According to DFT-r2SCAN, ScAlN2 (P-3m1) has a volume of the conventional unit cell (12 atoms) of 118.2 Å³.